Simulation summary

At the r2SCAN with HSE06 band edges level, a vacant O site (Va_O) in Lu2WO6 (space group P2/c) (Wyckoff site 4g, x = 0.35, y = 0.03, z = 0.07) (remark: further charges may be stable) shows a (2+/+) charge transition level above the VBM of 3.55 eV, a (2+/+) charge transition level below the CBM of 1.17 eV, a (+/0) charge transition level above the VBM of 3.73 eV and a (+/0) charge transition level below the CBM of 0.99 eV.

According to r2SCAN meta-GGA, the Be–Ca complex (Be_Ga–Ca_Ga) in β-gallium oxide (space group C2/m) has a (0/−) charge transition level above the VBM of 0.46 eV and a (−/2−) charge transition level above the VBM of 1.06 eV.